When Ni on the Sn site in orthorhombic K3Na2SnP3 (Cmce, orthorhombic) (under the most favorable growth conditions for the defect) is calculated with r²SCAN+rVV10 with HSE06 band edges, the energy of formation for net charge +3 with the electron chemical potential at the VBM is 0.95 eV, the energy of formation for net charge +2 with the electron chemical potential at the VBM is 0.82 eV, the energy of formation for net charge +1 with the electron chemical potential at the VBM is 1.18 eV, the energy of formation for net charge 0 with the electron chemical potential at the VBM is 1.82 eV, the energy of formation for net charge -1 with the electron chemical potential at the VBM is 2.77 eV and the energy of formation for net charge -2 with the electron chemical potential at the VBM is 4.60 eV. When orthorhombic Pb15MgZr16O48 (Imm2, orthorhombic) is calculated with DFT-HSE06 (remark: with spin-orbit coupling), the E_hull (compound itself excluded from the hull) is 74 meV/atom. When VO2F (Cc) is calculated with DFT-r2SCAN, the volume is 12 A^3/atom. We ran r²SCAN+rVV10 with HSE06 band edges on R32 Ni3S2(10-11) on F-43m InP(110) (remark: this method failed a lab check: a barrier's change between two metals on one substrate) and found that its n-type barrier height is 0.495 eV and its p-type barrier height is 0.886 eV. We ran r²SCAN+U on triclinic Cu3Mn2O8 (P-1, triclinic) and found that its average Bader volume of Cu is 10.3 Å3, its average Bader volume of Mn is 7.4 Å3 and its average Bader volume of O is 13.1 Å3. When trigonal RbPbAsCl6 (P312, trigonal) is calculated with r²SCAN+rVV10 shifted to the HSE06 gap, the n⊥c (λ = 589 nm) is 2.02 and the refractive index at 589 nm for light polarized along c is 1.97. When R-3m RbHoO2(0001) on P63/mmc InGaO3(0001), fit 2 is calculated with r²SCAN+rVV10 with HSE06 band edges (remark: 4f levels left out), the valence band step from InGaO3 to RbHoO2 is 3.04 eV and the conduction band step from InGaO3 to RbHoO2 is 4.81 eV. When monoclinic Au2Ag3 (C2/m, monoclinic) is calculated with DFT-HSE06, the lowest zone-centre optic mode frequency (negative when imaginary) is 74.96 cm-1. We ran DFT-r2SCAN on orthorhombic BaNiSn2 (Cmmm, orthorhombic) and found that its wavelength of the reflectance dip is 410 nm and its R_min at the reflectivity dip is 36 %. When tetragonal Hf5Mn4Cu (P4/mmm, tetragonal) is calculated with DFT-r2SCAN, the DOS at the Fermi level is 0.87 per eV per atom. We ran r²SCAN+rVV10 on MgO(100) (Fm-3m) covered by Tc(10-10) (P63/mmc) and found that its shortest nearest-neighbor distance across the interface is 2.22 angstrom and its interface dipole is 1.75 eV. When YMg3Ni8 (R3m) is calculated with DFT-r2SCAN, the Y 4d partial density of states at the Fermi level per eV per Y atom is 0.77 and the Ni 3d partial density of states at the Fermi level per eV per Ni atom is 1.16.